Calculated properties

Within GGA-PBEsol, Zr3SiO8 [I-42m] is found to have a unit cell volume (24 atoms) of 254.7 Å³.
Within r²SCAN, GaAl2N3 [P3m1] is found to have a volume of the conventional unit cell of 128.8 Å³ and a number of atoms in the cell of 12.
YAgOS [I-4m2] was studied in SevenNet-0 (machine-learned potential), where its unit-cell volume equals 291.1 Å³ and its number of atoms in the cell equals 16.
Within GGA-PBEsol, Ta7Al [Im-3m] is found to have a unit-cell volume (Z = 2) of 278.1 Å³.
B2SO6 [Ibam] was studied in r2SCAN+rVV10, where its cell volume (36 atoms) equals 340.9 Å³.
HfTa3CN3 [Amm2] was studied in GGA-PBEsol, where its cell volume V (16 atoms) equals 173.7 Å³.
WSnC2 [P3m1] was studied in GGA-PBE, where its cell volume equals 59.35 Å³ and its number of atoms in the cell equals 4.
Ti4TaN5 [P-6m2] was studied in r²SCAN, where its unit cell volume (Z = 1) equals 97.60 Å³.
KHf2Se4 [Cmcm] was studied in r2SCAN+rVV10, where its unit cell volume equals 802.8 Å³, its number of formula units Z equals 4 and its volume per atom equals 28.67 Å³.
Cu2Zn3S4 [Cmm2] was studied in r2SCAN+rVV10, where its volume of the unit cell equals 328.3 Å³, its number of atoms in the cell equals 18 and its volume per atom equals 18.24 Å³.
Within r²SCAN, Zr4TiZn5 [P4/mmm] is found to have a unit-cell volume of 177.2 Å³ and a number of atoms in the cell of 10.
Sn2Ge2SeS5 [P21] was studied in r2SCAN+rVV10, where its unit-cell volume equals 500.2 Å³ and its number of formula units Z equals 2.
As2O3 [R3m] was studied in rVV10 (remark: doubtful: it relaxed to a cell whose proportions differ from the given one's by over 8%), where its cell volume (hexagonal axes) equals 270.4 Å³ and its number of formula units Z equals 3.
CuHfVO5 [P21/c] was studied in r²SCAN, where its cell volume V (Z = 4) equals 341.8 Å³ and its volume per atom equals 10.68 Å³.
SnSSe [Pmn21] was studied in r2SCAN+D3(BJ), where its unit cell volume (12 atoms) equals 296.3 Å³.
Within r2SCAN+D3(BJ), LuHfSbO6 [P312] is found to have a unit cell volume (Z = 1) of 114.7 Å³.